Computed values

tetragonal NiAu8 (I4/mmm, No. 139) by DFT-r2SCAN -> convex hull distance ΔE_hull 46 meV per atom, crystal binding energy relative to isolated atoms 3.51 eV per atom, density of states at the Fermi energy 0.36 per eV per atom, γ_bare 7.56 mJ/(mol K²), calculated density 17.95 g/cm3, heat of formation with spin-orbit effects included 0.039 eV per atom
TiRe (Pm-3m) by DFT-r2SCAN -> convex hull distance ΔE_hull 49 meV per atom, crystal binding energy relative to isolated atoms 6.54 eV per atom, density of states at the Fermi energy 0.71 per eV per atom, γ_bare 3.34 mJ/(mol K²), calculated density 13 g/cm3, heat of formation with spin-orbit effects included -0.411 eV per atom
monoclinic Ni4Sn3Sb9 (Cm, No. 8) by DFT-r2SCAN -> convex hull distance ΔE_hull 18 meV per atom, crystal binding energy relative to isolated atoms 3.33 eV per atom, density of states at the Fermi energy 0.31 per eV per atom, γ_bare 11.5 mJ/(mol K²), calculated density 7.32 g/cm3, heat of formation with spin-orbit effects included -0.125 eV per atom
tetragonal Ba2CuSe2I2 (I4/mmm, No. 139) by r²SCAN+rVV10 -> convex hull distance ΔE_hull 4 meV per atom, crystal binding energy relative to isolated atoms 4.06 eV per atom, density of states at the Fermi energy 0.17 per eV per atom, γ_bare 2.87 mJ/(mol K²), calculated density 5.59 g/cm3, heat of formation with spin-orbit effects included -1.640 eV per atom
tetragonal TmCu4Al8 (I4/mmm, No. 139) by DFT-r2SCAN -> convex hull distance ΔE_hull 0.0 meV per atom, density of states at the Fermi energy 0.25 per eV per atom, γ_bare 7.8 mJ/(mol K²), calculated density 5.50 g/cm3
Ta3Ga (Cmcm) by DFT-r2SCAN -> convex hull distance ΔE_hull 49 meV per atom, crystal binding energy relative to isolated atoms 6.86 eV per atom, density of states at the Fermi energy 0.39 per eV per atom, γ_bare 3.64 mJ/(mol K²), calculated density 14.87 g/cm3, heat of formation with spin-orbit effects included -0.190 eV per atom
monoclinic Ti2Nb8Rh (C2/m, No. 12) by DFT-r2SCAN -> convex hull distance ΔE_hull 105 meV per atom, crystal binding energy relative to isolated atoms 6.10 eV per atom, density of states at the Fermi energy 1.30 per eV per atom, γ_bare 33.5 mJ/(mol K²), calculated density 8.20 g/cm3
tetragonal Rb2Ag3Cl8 (P4/mmm, No. 123) by r²SCAN+rVV10 -> convex hull distance ΔE_hull 49 meV per atom, crystal binding energy relative to isolated atoms 2.80 eV per atom, density of states at the Fermi energy 0.21 per eV per atom, γ_bare 6.5 mJ/(mol K²), calculated density 3.86 g/cm3
monoclinic Fe2Ni6Rh (C2/m, No. 12) by DFT-r2SCAN -> convex hull distance ΔE_hull 38 meV per atom, crystal binding energy relative to isolated atoms 4.83 eV per atom, density of states at the Fermi energy 0.70 per eV per atom, γ_bare 14.85 mJ/(mol K²), calculated density 9.28 g/cm3
orthorhombic Ta2NbW3Mo6 (Immm, No. 71) by DFT-r2SCAN -> convex hull distance ΔE_hull 3 meV per atom, crystal binding energy relative to isolated atoms 6.80 eV per atom, density of states at the Fermi energy 0.47 per eV per atom, γ_bare 13.3 mJ/(mol K²), calculated density 13.53 g/cm3, heat of formation with spin-orbit effects included -0.127 eV per atom
cubic Dy3Ni6Al2 (Im-3m, No. 229) by DFT-r2SCAN -> convex hull distance ΔE_hull 0.0 meV per atom, density of states at the Fermi energy 0.56 per eV per atom, γ_bare 14.5 mJ/(mol K²), calculated density 8.56 g/cm3
rhombohedral Ca4MgZnGa2 (R-3m, No. 166) by DFT-r2SCAN -> convex hull distance ΔE_hull 33 meV per atom, crystal binding energy relative to isolated atoms 2.49 eV per atom, density of states at the Fermi energy 0.44 per eV per atom, γ_bare 8.24 mJ/(mol K²), calculated density 3.17 g/cm3
cubic TiCo2Zn (Fm-3m, No. 225) by DFT-r2SCAN -> convex hull distance ΔE_hull 0.0 meV per atom, crystal binding energy relative to isolated atoms 4.19 eV per atom, density of states at the Fermi energy 0.44 per eV per atom, γ_bare 4.20 mJ/(mol K²), calculated density 7.86 g/cm3
Hf4CoCuP2 (Pm) by DFT-r2SCAN -> convex hull distance ΔE_hull 16 meV per atom, crystal binding energy relative to isolated atoms 6.00 eV per atom, density of states at the Fermi energy 0.48 per eV per atom, γ_bare 9.12 mJ/(mol K²), calculated density 11.48 g/cm3, heat of formation with spin-orbit effects included -0.899 eV per atom
orthorhombic Ag6ZnSn (Amm2, No. 38) by DFT-r2SCAN -> convex hull distance ΔE_hull 41 meV per atom, crystal binding energy relative to isolated atoms 2.72 eV per atom, density of states at the Fermi energy 0.27 per eV per atom, γ_bare 5.20 mJ/(mol K²), calculated density 9.76 g/cm3, heat of formation with spin-orbit effects included 0.027 eV per atom
MgRh2Sn (P4/mmm) by DFT-r2SCAN -> convex hull distance ΔE_hull 32 meV per atom, crystal binding energy relative to isolated atoms 4.60 eV per atom, density of states at the Fermi energy 0.26 per eV per atom, γ_bare 2.44 mJ/(mol K²), calculated density 9.30 g/cm3, heat of formation with spin-orbit effects included -0.631 eV per atom